DFT results

crystal & symmetry & theory & remark & energy difference ΔE with respect to the wurtzite phase [meV atom⁻¹] \\
\hline
ZnO & #216 & DFT (LDA) & doubtful: it includes the strain energy of another functional's geometry & 6.69 \\